Calculated properties

With r2SCAN+rVV10, we obtain for AgAlSe$_{2}$ (101) covered by BaSiO$_{3}$ (001) an ideal work of separation (W$_{sep}$) of 0.674 J m⁻², a closest atomic contact across the interface of 1.76 angstrom and an interface dipole Δ of -1.86 eV.

Calculations on Rb2KAgO2 (Pnnm) with r2SCAN+rVV10 shifted to the HSE06 gap yield a long-wavelength refractive index of 1.84, an optical dielectric constant of 3.40, an index of refraction at 589 nm of 1.91, a long-wavelength Δn of 0.036, a 589 nm birefringence of 0.038 and an Abbe number V$_{d}$ of 16.

With r2SCAN meta-GGA, we obtain for HfVO$_{4}$F (C2/m) an electron effective mass m$_{n}$* (density of states) of 1.9 m_0, a CB effective density of states at 300 K of 6.7e+19 cm⁻³, an energy separation between the two lowest conduction bands of 0.19 eV, a hole effective mass of 8.6 m_0, a hole DOS effective mass of 15 m_0 and an effective density of states for holes at T = 300 K of 1.4e+21 cm⁻³.

Calculations on 1L GaTe contacted by Pt (111) with r2SCAN+rVV10 with HSE06 band edges (remark: this method failed a lab check: a barrier's change between two contacts, against spectra) yield a Φ$_{Bn}$ of 0.946 eV and a Φ$_{Bp}$ of 1.18 eV.

With RPBE, we obtain for phenacite-type Ge$_{3}$N$_{4}$ an E$_{f}$ of 0.15 eV/atom. Experimentally, Ge3N4 (phase not stated) has a formation enthalpy of -61.9 kJ/mol (298 K).

With DFT-LDA, we obtain for VPt$_{2}$SSe$_{5}$ (P3m1) (no spin) a density of states N(E) averaged over approximately E$_{F}$ ± 0.4 eV of 0.569 states/eV per atom.

Calculations on the β-Ga$_{2}$O$_{3}$ (100)–YSi interface with r2SCAN meta-GGA yield an interfacial energy γ of -3.29 J m⁻².

With r2SCAN+rVV10, we obtain for 1L PbI$_{2}$ contacted by 1T-TaS$_{2}$ an ideal work of separation (unrelaxed) of 0.204 J m⁻², an interfacial separation d$_{int}$ of 3.456 angstrom and a contact work function of 5.196 eV.

Calculations on BaSb$_{2}$O$_{4}$ (C2/m) with r2SCAN+D3(BJ) yield a cell volume per atom of 20.6 Å³/atom.

Calculations on C12H14N2O3 (P-1) with r2SCAN+rVV10 yield a valence-band separation E$_{v1}$ − E$_{v2}$ of 0.05 eV.

With r2SCAN+U, we obtain for Lu$_{2}$NiO$_{4}$ (Pbca) a maximum local magnetic moment of 1.67 μ_B, a magnetization of 0.00 T and an energy change from FM to the most stable non-FM ordering of -41 meV per magnetic atom.

With r2SCAN meta-GGA, we obtain for SrCu$_{6}$P$_{2}$ (P4/mmm) an upper limit of the phonon spectrum of 337 cm^-1, a mean phonon frequency of 169 cm^-1, a Debye temperature from the mean phonon frequency of 324 K, a widest phononic band gap of 15 cm^-1, a zero-point energy of 31.4 meV atom⁻¹ and a constant-volume specific heat capacity at 298 K of 0.395 J/g·K.

Calculations on SmRu$_{3}$B$_{2}$ (P6/mmm) with r2SCAN meta-GGA yield a ρλ along the worst axis of 12.6 ×10⁻¹⁶ Ω m².

Calculations on MnPd$_{2}$PtNi$_{4}$ (P4/mmm) with r2SCAN meta-GGA yield a bulk modulus K of 189 GPa.

With r2SCAN meta-GGA, we obtain for Mn6GeSi (P4/mmm) a maximum local magnetic moment of 3.55 μ_B, a magnetization of 0.26 T, an absolute spin polarisation at the Fermi level of 70 % and an energy change from FM to the most stable non-FM ordering of -193 meV per magnetic atom.

Calculations on 1L MoSe$_{2}$ contacted by NiSi$_{2}$ (110) with r2SCAN+rVV10 yield an ideal work of separation (unrelaxed) of 0.377 J m⁻², an interfacial separation d$_{int}$ of 3.312 angstrom, a contact work function of 4.941 eV and a shift of the vacuum level caused by the 2D overlayer of -0.137 eV.

With r2SCAN meta-GGA, we obtain for Hf$_{2}$TiNi$_{2}$Pd$_{2}$P$_{4}$ (Pm) a mean Bader effective charge Q$_{B}$ of Hf of 1.77 e, a mean Bader effective charge Q$_{B}$ of Ti of 1.51 e, a mean Bader effective charge Q$_{B}$ of Ni of -0.12 e, a mean Bader effective charge Q$_{B}$ of Pd of -0.41 e and a mean Bader effective charge Q$_{B}$ of P of -0.99 e.

With r2SCAN meta-GGA, we obtain for BeZnGa4SnGeP8 (Pmn21) a G of 56 GPa and a Young's modulus of 137 GPa.

Calculations on Ba$_{2}$MgCu$_{2}$ (R$\bar{3}$m) with r2SCAN+rVV10 (remark: elastically unstable) yield a crystallographic density D$_{x}$ of 4.22 g cm⁻³.

Calculations on interstitial O at the TiN(111)/Si(111) interface (1.95×10¹⁴ per cm²) with r2SCAN meta-GGA (remark: another sort of site lies lower; the contact is strongly strained; a lone dopant may differ; an idealized interface; this method failed its lab check) yield a ΔE$_{seg}$ (bulk Si → interface) of -1.02 eV, an interface segregation energy with respect to a bulk-like site in TiN of -6.55 eV and an impurity energy in bulk TiN relative to bulk silicon of 5.53 eV.

Calculations on BaNi2Si2 (Cmcm) with r2SCAN meta-GGA yield a width of the photon-energy interval showing hyperbolic behaviour of 0.00 eV, a CIE 1976 a,b chroma of 5, a lightness L* of 73, an a* of 1, a color coordinate b* of 5 and a minimum principal-axis plasma energy ħω_p,min of 2.92 eV.

Calculations on LaMnNiP$_{2}$ (I$\bar{4}$m2) with r2SCAN+SOC yield a MAE per unit volume of -1.00 MJ/m³, a magnetic anisotropy energy (MAE) of -0.54 meV per magnetic atom and a magnetic polarization J (spin only) of 0.54 T.

With rev-vdW-DF2, we obtain for V2MoS4Se2 (P-6m2) a cell volume per atom of 18.6 Å³/atom.

With r2SCAN+rVV10, we obtain for C$_{10}$H$_{6}$CuN$_{6}$O$_{8}$ (P$\bar{1}$) an occupation n_2p per N atom of 2.5, a barycentre of the filled part of the N 2p band referenced to the valence band edge E$_{v}$ of -5.57 eV, an occupation n_1s per H atom of 0.6 and a barycentre of the filled part of the H 1s band referenced to the valence band edge E$_{v}$ of -6.53 eV.